TbHoCF$_{2}$ (space group P3m1) | r2SCAN | electron effective mass m* 0.55 m₀
calcium ferrate(VI) (space group I4$_{1}$/a) | r2SCANh | computed E$_{gap}$ 2.5 eV